Computed values

[DFT (r2SCAN)] hexagonal TiAlLa3S7 in P6_3, hexagonal: shear modulus = 30.1 GPa, Young's modulus = 77.3 GPa, Poisson ratio = 0.28, density = 4.27 g/cm³, hydrostatic bulk modulus = 59.2 GPa, universal anisotropy index = 0.20
[r2SCAN shifted to the HSE06 gap + spin-orbit coupling] orthorhombic ScPoI in Pmmn, orthorhombic: calculated onset above band gap = 0.56 eV, onset of direct absorption at 10 per μm = 1.66 eV, direct absorption at 589 nm = 29 per μm, efficiency of an ideal solar cell 0.5 μm thick by direct absorption = 11.2 %
[DFT (r2SCAN)] orthorhombic AgMgCsS2 in Cmme, orthorhombic (remark: doubtful): hole mass (harmonic mean over directions) = 0.811 m_e
[DFT (r2SCAN)] tetragonal Ga4InZn3La2 in P-4m2, tetragonal: elastic constant (C11) = 123 GPa, elastic constant (C12) = 40.8 GPa, elastic constant (C13) = 59.4 GPa, elastic constant (C33) = 123 GPa, elastic constant (C44) = 48.8 GPa, elastic constant (C66) = 48.6 GPa
[r2SCAN+rVV10] monoclinic InTl3O3 in P2_1/m, monoclinic: shear modulus = 16.0 GPa, Young's modulus = 40.7 GPa, Poisson ratio = 0.27, density = 9.87 g/cm³, hydrostatic bulk modulus = 27.0 GPa, universal anisotropy index = 2.0
[r2SCAN+U] monoclinic CrO5P in Cc, monoclinic: field gradient Vzz (Cr) = 11.3 ×10²¹ V/m², field gradient's asymmetry (Cr) = 0.13, quadrupole coupling size (Cr) = 40.9 MHz, highest NQR line (Cr) = 20.5 MHz, field gradient Vzz (P) = 0.74 ×10²¹ V/m², field gradient's asymmetry (P) = 0.19
[DFT (r2SCAN)] orthorhombic Ru3Co3Nb2 in Pmmm, orthorhombic: log moment slope with log volume = 2.66, hydrostatic bulk modulus = 218 GPa
[r2SCAN+U+rVV10] Sn2VCl6 in P21/c: net moment = 0.00 μB/atom
[r2SCAN+rVV10] trigonal Bi2LaLi3 in P-3m1, trigonal: bulk modulus = 40 GPa
[DFT (r2SCAN)] tetragonal Cr2HoSi2 in I4/mmm, tetragonal: highest phonon frequency = 452 cm-1, mean phonon frequency = 232 cm-1, Debye temperature of the mean phonon frequency = 446 K, widest phonon gap = 55 cm-1, zero point energy = 43.2 meV/atom, isochoric specific heat at 298 K = 0.340 J/(g K)
[DFT (r2SCAN)] Nb3Mn8Rh in P3m1: energy of formation = -0.07 eV/atom
[HSE06+BSE] PbMgAsO4Cl in C2/c: binding energy of the lowest direct exciton = 0.769 eV, energy of the lowest bright exciton = 3.629 eV, refractive index at 589 nm with excitons = 2.136